Simulation summary

formula & space group & system & functional & remark & result & observed \\
\hline
Sr$_3$Lu$_4$O$_9$ & R3 & - & r2SCAN, harmonic & - & upper bound over lower bound of the lowest forbidden phonon frequency range (DFT-r2SCAN, 1 if there is none) 1.04; r2SCAN zero-point vibrational energy 50.9 meV atom⁻¹; r2SCAN phonon entropy S$_{ph}$(298 K) 406 J/(mol K) & - \\
MnPt6In & P4/mmm & - & r2SCAN & - & distance to the convex hull 5 meV atom⁻¹; cohesion energy 5.43 eV atom⁻¹; density of states at the Fermi level 0.79 per eV per atom; bare Sommerfeld coefficient 14.88 mJ/(mol K²); crystallographic density D$_x$ 17.87 g/cm3; E$_{form}$ (SOC) -0.440 eV atom⁻¹ & - \\
HoPt$_4$In & F$\bar{4}$3m & - & r2SCAN & 4f levels left out & distance to the convex hull 84 meV atom⁻¹; density of states at the Fermi level 0.58 per eV per atom; bare Sommerfeld coefficient 8.22 mJ/(mol K²); crystallographic density D$_x$ 16.23 g/cm3; E$_{form}$ (SOC) -0.852 eV atom⁻¹ & - \\
Pd$_3$BiSb$_2$ & Cmcm & - & r2SCAN & - & distance to the convex hull 1 meV atom⁻¹; cohesion energy 3.67 eV atom⁻¹; density of states at the Fermi level 0.42 per eV per atom; bare Sommerfeld coefficient 5.94 mJ/(mol K²); crystallographic density D$_x$ 10.04 g/cm3; E$_{form}$ (SOC) -0.366 eV atom⁻¹ & - \\
CaAu$_4$Ga$_2$Sn & R$\bar{3}$m & - & r2SCAN & - & distance to the convex hull 84 meV atom⁻¹; cohesion energy 3.45 eV atom⁻¹; density of states at the Fermi level 0.28 per eV per atom; bare Sommerfeld coefficient 5.28 mJ/(mol K²); crystallographic density D$_x$ 10.87 g/cm3; E$_{form}$ (SOC) -0.368 eV atom⁻¹ & - \\
Sb$_2$Se & C2/m & - & r2SCAN+rVV10 & - & distance to the convex hull 76 meV atom⁻¹; cohesion energy 2.85 eV atom⁻¹; density of states at the Fermi level 0.31 per eV per atom; bare Sommerfeld coefficient 2.22 mJ/(mol K²); crystallographic density D$_x$ 6.23 g/cm3; E$_{form}$ (SOC) -0.080 eV atom⁻¹ & - \\
rock-salt HfN & Fm-3m & - & a learned potential, harmonic, at constant volume, on a structure that the potential relaxed and DFT didn't & - & harmonic heat capacity at 298 K by a learned potential 39.2 J/(mol K) & heat capacity 40.4 J/(mol K) \\
V4Mo3 & R-3m & - & r2SCAN & - & distance to the convex hull 2 meV atom⁻¹; cohesion energy 5.20 eV atom⁻¹; density of states at the Fermi level 0.82 per eV per atom; bare Sommerfeld coefficient 13.58 mJ/(mol K²); crystallographic density D$_x$ 8.24 g/cm3 & - \\
HoBe$_{13}$ & Fm$\bar{3}$c & - & r2SCAN & - & distance to the convex hull 0.0 meV atom⁻¹; density of states at the Fermi level 0.17 per eV per atom; bare Sommerfeld coefficient 5.7 mJ/(mol K²); crystallographic density D$_x$ 3.57 g/cm3 & density 3.51 g/cm³ (X-ray density) \\
La2MnNi4Ge3 & P-4m2 & - & r2SCAN & - & distance to the convex hull 32 meV atom⁻¹; cohesion energy 4.74 eV atom⁻¹; density of states at the Fermi level 0.55 per eV per atom; bare Sommerfeld coefficient 12.9 mJ/(mol K²); crystallographic density D$_x$ 7.63 g/cm3 & - \\
a-Ta$_{0.5}$Nb$_{0.35}$La$_{0.15}$O$_{2.35}$ & - & - & r2SCAN+rVV10 & a learned potential made the glass & S$_{vib}$(300 K) 2.50 k_B per atom; phonon zero-point energy 69.6 meV atom⁻¹ & - \\
amorphous Al62Hf24Sc14 oxide & - & - & r2SCAN+rVV10 & a learned potential made the glass & S$_{vib}$(300 K) 1.89 k_B per atom; phonon zero-point energy 81.9 meV atom⁻¹ & - \\
NbMoSe$_4$ & Cmm2 & - & PBEsol+DMFT & - & electronic specific-heat coefficient γ 9.354 mJ/(mol K²) & - \\
Ta$_3$Nb$_2$Ru & Imma & - & r2SCAN & - & distance to the convex hull 14 meV atom⁻¹; cohesion energy 7.38 eV atom⁻¹; density of states at the Fermi level 0.77 per eV per atom; bare Sommerfeld coefficient 10.86 mJ/(mol K²); crystallographic density D$_x$ 13.42 g/cm3; E$_{form}$ (SOC) -0.218 eV atom⁻¹ & - \\
Ga$_6$MoO$_{12}$ & R$\bar{3}$ & - & r2SCAN, quasi-harmonic to first order, at constant pressure, with the electrons' part, if any & - & C$_P$ (r²SCAN, T = 300 K) 365 J/(mol K) & - \\
Ba$_2$ZnTeO$_6$ & Fm$\bar{3}$m & - & harmonic phonons in HSE06 (as a correction to r2SCAN's) & - & phonon entropy at 298 K calculated with the HSE06 hybrid functional 239 J/(mol K); C$_V$ (298 K, harmonic, HSE06) 203 J/(mol K); first phononic band gap edge ratio ω$_{top}$/ω$_{bottom}$ from HSE06 (1 when there is no gap) 1.07; maximum HSE06 phonon frequency at Γ (no NAC) 732 cm-1; HSE06 most negative phonon frequency (0 if no imaginary modes) 0 cm-1; lowest HSE06 optical phonon frequency at Γ (negative if imaginary) 120 cm-1 & - \\
MnFePd$_4$ & Cmmm & - & r2SCAN & - & distance to the convex hull 39 meV atom⁻¹; cohesion energy 4.32 eV atom⁻¹; density of states at the Fermi level 0.48 per eV per atom; bare Sommerfeld coefficient 6.72 mJ/(mol K²); crystallographic density D$_x$ 10.24 g/cm3 & - \\
CaMg$_2$ & I4/mmm & - & r2SCAN & - & distance to the convex hull 75 meV atom⁻¹; cohesion energy 1.89 eV atom⁻¹; density of states at the Fermi level 0.46 per eV per atom; bare Sommerfeld coefficient 3.27 mJ/(mol K²); crystallographic density D$_x$ 1.75 g/cm3 & - \\
antimony telluroiodide (SbTeI) & C2/m & - & r2SCAN+rVV10 & - & C$_V$ at 50 K 45.6 J/(mol K); C$_V$ at 100 K 63.9 J/(mol K); C$_V$ at 200 K 71.7 J/(mol K); C$_V$ at 298 K 73.5 J/(mol K); C$_V$ at 600 K 74.4 J/(mol K); C$_V$ at 1000 K 74.7 J/(mol K) & - \\
amorphous Ti70Ca24W6 & - & - & r2SCAN & a learned potential made the glass; the alloy has partly unmixed & S$_{vib}$(300 K) 4.16 k_B per atom; phonon zero-point energy 30.5 meV atom⁻¹ & - \\
NaTlSn2Se4 & P2/m & - & r2SCAN+rVV10 & - & distance to the convex hull 35 meV atom⁻¹; cohesion energy 3.27 eV atom⁻¹; density of states at the Fermi level 0.40 per eV per atom; bare Sommerfeld coefficient 7.52 mJ/(mol K²); crystallographic density D$_x$ 6.23 g/cm3; E$_{form}$ (SOC) -0.602 eV atom⁻¹ & - \\
Cs$_4$Au$_2$BiSb & Amm2 & - & r2SCAN+rVV10 & - & C$_V$ at 50 K 151.2 J/(mol K); C$_V$ at 100 K 183.2 J/(mol K); C$_V$ at 200 K 195.2 J/(mol K); C$_V$ at 298 K 197.6 J/(mol K); C$_V$ at 600 K 199.2 J/(mol K); C$_V$ at 1000 K 199.2 J/(mol K) & - \\
ZrTi3Rh6 & P21/m & - & r2SCAN & - & distance to the convex hull 20 meV atom⁻¹; cohesion energy 6.08 eV atom⁻¹; density of states at the Fermi level 0.55 per eV per atom; bare Sommerfeld coefficient 13.0 mJ/(mol K²); crystallographic density D$_x$ 9.43 g/cm3 & - \\
Zr$_5$ReOs$_4$ & R$\bar{3}$m & - & r2SCAN, quasi-harmonic to first order, at constant pressure, with the electrons' part, if any & - & C$_P$ (r²SCAN, T = 300 K) 239 J/(mol K) & - \\
monoclinic double perovskite Sr$_2$SmNbO$_6$ & - & - & r2SCAN & - & vibrational entropy S$_{vib}$ at T = 50 K 20 J/(mol K); vibrational entropy S$_{vib}$ at T = 100 K 70 J/(mol K); vibrational entropy S$_{vib}$ at T = 200 K 167 J/(mol K); vibrational entropy S$_{vib}$ at T = 298 K 243 J/(mol K); vibrational entropy S$_{vib}$ at T = 600 K 399 J/(mol K); vibrational entropy S$_{vib}$ at T = 1000 K 522 J/(mol K) & - \\
Ta$_2$NbIr & Fm$\bar{3}$m & - & r2SCAN & - & distance to the convex hull 80 meV atom⁻¹; cohesion energy 7.81 eV atom⁻¹; density of states at the Fermi level 0.28 per eV per atom; bare Sommerfeld coefficient 2.60 mJ/(mol K²); crystallographic density D$_x$ 16.12 g/cm3; E$_{form}$ (SOC) -0.468 eV atom⁻¹ & - \\
FeCo4Pt & P6/mmm & - & r2SCAN & - & distance to the convex hull 94 meV atom⁻¹; cohesion energy 4.93 eV atom⁻¹; density of states at the Fermi level 0.63 per eV per atom; bare Sommerfeld coefficient 8.88 mJ/(mol K²); crystallographic density D$_x$ 11.28 g/cm3; E$_{form}$ (SOC) -0.053 eV atom⁻¹ & - \\
CaIn$_2$Te$_4$ & I422 & - & r2SCAN+rVV10 & - & C$_V$ at 50 K 97.3 J/(mol K); C$_V$ at 100 K 144.2 J/(mol K); C$_V$ at 200 K 165.9 J/(mol K); C$_V$ at 298 K 170.8 J/(mol K); C$_V$ at 600 K 173.6 J/(mol K); C$_V$ at 1000 K 174.3 J/(mol K) & - \\
Ga$_6$Al$_7$ & C2/m & - & r2SCAN & - & distance to the convex hull 143 meV atom⁻¹; cohesion energy 3.10 eV atom⁻¹; density of states at the Fermi level 0.39 per eV per atom; bare Sommerfeld coefficient 11.8 mJ/(mol K²); crystallographic density D$_x$ 4.42 g/cm3 & - \\
Au2RuBr6 & R-3 & on the lattice of Ag2RuBr6 & PBEsol+DMFT & - & electronic specific-heat coefficient γ 36.036 mJ/(mol K²) & - \\
VAu & R$\bar{3}$m & - & PBEsol+DMFT & - & electronic specific-heat coefficient γ 11.306 mJ/(mol K²) & - \\
Sc$_4$GaSbN & Cmcm & - & r2SCAN & - & distance to the convex hull 71 meV atom⁻¹; cohesion energy 4.92 eV atom⁻¹; density of states at the Fermi level 0.57 per eV per atom; bare Sommerfeld coefficient 9.38 mJ/(mol K²); crystallographic density D$_x$ 4.70 g/cm3; E$_{form}$ (SOC) -1.169 eV atom⁻¹ & - \\